DFT results

[DFT (r2SCAN)] Rb2GdInO4 (space group P-3m1): in-plane electron effective mass m*ab = 0.37 m0, electron effective mass along c = 1.7 m0
[r2SCAN with HSE06's shift] amorphous (SiO2)0.443(Al2O3)0.165(CaO)0.291(B2O3)0.101 (remark: a learned potential made the glass): calculated band gap energy by the Tauc method = 6.645 eV, n(633 nm) = 1.582
[DFT (r2SCAN)] Sr2RhO5 (space group Pna21): ΔEf = -1.9 eV/atom
[DFT (LDA)] TiNbMoZn (space group P4mm): cell volume per atom = 15 Å3/atom
[DFT (r2SCAN)] Cu2Cr3GeS8 (space group R-3m), (0001)-oriented surface, top layer a half-occupied layer of Ge, then Cu: mean of the two principal surface stresses (tension positive) = 0.0 N/m
[r2SCAN+rVV10] Sc2TiSnO6 (space group P-3): ΔEf = -3.2 eV/atom
[DFT (r2SCAN)] bandylite (Cu[B(OH)4]Cl): rms atomic displacement of copper per Cartesian direction at 298 K = 0.103 Å, rms atomic displacement of hydrogen per Cartesian direction at 298 K = 0.168 Å, rms atomic displacement of boron per Cartesian direction at 298 K = 0.096 Å, rms atomic displacement of oxygen per Cartesian direction at 298 K = 0.108 Å, rms atomic displacement of chlorine per Cartesian direction at 298 K = 0.128 Å
[hybrid DFT (HSE06)] Rb2TeO4 (space group I4/mmm): cell volume per atom = 16 Å3/atom
[LAK] vacancy-ordered double perovskite cesium hexaiodotellurate(IV): cell volume per atom = 47 Å3/atom
[DFT (r2SCAN)] W4Nb3Mo (space group Cm), (001)-plane biaxial strain: +0.75%: longest center-to-vertex distance in the W coordination polyhedron = 2.814 Å, out-of-plane strain ε⊥ for the (001) orientation = -0.720 %
[DFT (r2SCAN)] GdPtSn (space group Pnma): zz component of the Gd electric-field-gradient tensor in its principal axis system = 3.24 ×10²¹ V/m², EFG asymmetry (Gd) = 0.12, magnitude of CQ(Gd) = 99.6 MHz, Gd NQR frequency ν_NQR (highest line) = 49.9 MHz, zz component of the Sn electric-field-gradient tensor in its principal axis system = 10.5 ×10²¹ V/m², EFG asymmetry (Sn) = 0.07
[DFT (r2SCAN)] Ag2NiMn2S6 (space group C2/m): rigidity modulus = 14.8 GPa, Young's modulus of elasticity = 40.2 GPa, Poisson's ratio = 0.36, crystallographic density Dx = 4.39 g cm⁻³, bulk modulus B = 34.7 GPa, AU = 35